Simulation summary

Ag2MgSnS4 in I-4; r2SCAN meta-GGA; hole effective mass in the Fröhlich model: 0.91 m0; electron Fröhlich mass: 0.21 m0
ZnSiAsP in I212121; r2SCAN meta-GGA; hole effective mass in the Fröhlich model: 0.39 m0; electron Fröhlich mass: 0.38 m0